DFT results

formula & symmetry & system & functional & result \\
\hline
Mg₆S₂SeTe₃ & Cm & - & GGA-PBEsol & volume 28.6 Å³ per atom \\
Al2PAs & P3m1 & (11-20) surface, 5.9 Å film & HSE & computed VBM–CBM gap 1.76 eV \\
ZrCuSi & Pnma & - & r2SCAN, from the optical spectrum & intraband plasma frequency 3.15 eV \\
antifluorite Rh₂As & - & - & r²SCAN & calculated density 10.11 g cm⁻³; energy above the convex hull of competing phases -116 meV/atom; cohesive energy E_c 5.11 eV per atom; DOS at E_F 0.34 per eV per atom \\
malayaite (CaSnSiO₅) & - & - & HSE & computed VBM–CBM gap 5.41 eV \\
KAsSeS & Cm & - & HSE & computed smallest direct band-gap energy E_g,dir 1.01 eV \\
Li–O in Al3Ga33N36 & - & - & VASP (PBE+U) & defect level above the VBM 0.9980 eV; classical barrier for hole capture 0.110 eV; log10 of the capture coefficient for holes -5.88 cm³/s; DLTS peak position 419 K \\
Sc₂BC₂ & I4/mmm & - & r²SCAN & r2SCAN electron-phonon resistivity at 300 K in the lowest-resistivity direction 12.17 μΩ cm; resistivity ratio of the least conductive to the most conductive direction at the r2SCAN level 2.49; Ziman resistivity ρ_e-ph at T = 77 K (r²SCAN) 0.91 μΩ cm; r2SCAN relative temperature coefficient of the electron-phonon resistivity, d(ln ρ)/dT, at 300 K 0.49 % per K; Drude mean free time of electrons at 300 K from the r2SCAN functional 16.2 fs; plasma energy ħω_p (r2SCAN) 3.86 eV \\